Computed values

YRu2Ge2 (I4/mmm) / LAK / unit cell volume: 183.0 Å³ / number of atoms in the cell: 10
Y2Sc4S9 (P-3c1) / r²SCAN / unit cell volume (30 atoms): 676.2 Å³